Computed values

| formula | symmetry | method | result |
|---|---|---|---|
| CaMoF6 | R-3 | r2SCAN+U | V_zz at the Ca nucleus -0.68 ×10²¹ V/m²; η_Q(Ca) 0.00; unsigned quadrupole coupling constant (QCC) of Ca 0.671 MHz; highest-frequency Ca NQR line 0.144 MHz; V_zz at the Mo nucleus 17.5 ×10²¹ V/m²; η_Q(Mo) 0.00 |
| Ga2 Mg1 Pt4 Zn1 | #166 | r2SCAN meta-GGA | bare Drude plasma energy 6.99 eV; lowest principal unscreened plasma frequency 5.94 eV; position of the lowest plasmon resonance 18.19 eV; quasi-static Q_LSPR (−ε_1/ε_2) at 633 nm 0.86; total solar absorptance of an opaque surface 31 %; visible transmittance T_vis at a film thickness of 10 nm 46 % |